Calculated properties

zinc-blende CdTe in F-43m, P on Te's site next to a vacancy of Cd by HSE06 (remark: the host may rearrange around P_Te–v_Cd(-1); P_Te–v_Cd can rearrange into a lower defect) → pairing energy (P_{Te}′ + V_{Cd}^× -> (P_{Te}–V_{Cd})′, isolated defects minus complex) 0.30 eV
α-aluminium oxide, (V_{O}–Ca_{Al}) defect complex by HSE06 → pairing energy (Ca_{Al}^× + V_{O}^•• -> (Ca_{Al}–V_{O})^••, isolated defects minus complex) 1.59 eV, pairing energy (Ca_{Al}′ + V_{O}^•• -> (Ca_{Al}–V_{O})^•, isolated defects minus complex) 2.19 eV, pairing energy (Ca_{Al}′ + V_{O}^• -> (Ca_{Al}–V_{O})^×, isolated defects minus complex) 1.64 eV, pairing energy (Ca_{Al}′ + V_{O}^× -> (Ca_{Al}–V_{O})′, isolated defects minus complex) 0.74 eV
rutile tin(IV) oxide in P42/mnm, No. 136, (Ta_{Sn}–Sb_{Sn}) defect complex by HSE06 → pairing energy (Sb_{Sn}^• + Ta_{Sn}^• -> (Sb_{Sn}–Ta_{Sn})^••, isolated defects minus complex) -0.32 eV
elemental silicon, (C_{Si}–B_{Si}) defect complex by HSE06 → pairing energy (B_{Si}′ + C_{Si}^× -> (B_{Si}–C_{Si})′, isolated defects minus complex) -0.75 eV
HfZrO4 in Pc, Sr on Hf's site next to Sr on Hf's site, an ordered alloy by HSE06 (remark: the host may rearrange around Sr_Hf–Sr_Hf(+1); a lower state of Sr_Hf–Sr_Hf(+1) may be missing; the host may rearrange around Sr_Hf(+2)) → pairing energy (Fermi level at the host's own trapped hole's level, isolated defects minus complex) -0.09 eV
cubic yttrium(III) oxide, (Ge_{Y}–Ca_{Y}) defect complex by PBE0 (remark: some electrons of Ca_Y–Ge_Y(-3) may be the host's own; some electrons of Ge_Y(-2) may be the host's own) → pairing energy (Ca_{Y}′ + Ge_{Y}′′ -> (Ca_{Y}–Ge_{Y})′′′, isolated defects minus complex) -0.37 eV
gallium monoarsenide, (Ga_{As}–B_{Ga}) defect complex by r²SCAN (remark: B_Ga–Ga_As(-2) can rearrange into a lower defect; B_Ga–Ga_As can rearrange into a lower defect) → pairing energy (B_{Ga}^× + Ga_{As}′′ -> (B_{Ga}–Ga_{As})′′, isolated defects minus complex) 0.37 eV
monoclinic hafnium dioxide, (La_{Hf}–In_{Hf}) defect complex by HSE06 → pairing energy (In_{Hf}′ + La_{Hf}′ -> (In_{Hf}–La_{Hf})′′, isolated defects minus complex) -0.09 eV